Calculated properties

| crystal | space group | functional | result |
|---|---|---|---|
| BaCoSO | Cmcm, no. 63 | DFT (PBE) | unit cell volume 311.9 Å³; number of formula units Z 4 |
| KSn₂VF₈ | P-1, no. 2 | r2SCAN+U+rVV10 | unit cell volume (Z = 1) 185.9 Å³ |
| Cu₂O (cuprous oxide) | Cmcm, no. 63 | SevenNet-l3i5 (machine-learned potential) | unit cell volume 159.4 Å³; number of atoms in the cell 12 |
| ZrV₂O₅ | Cmcm, no. 63 | r2SCAN+U | unit cell volume 393.6 Å³; number of formula units Z 4; volume per atom 12.30 Å³ |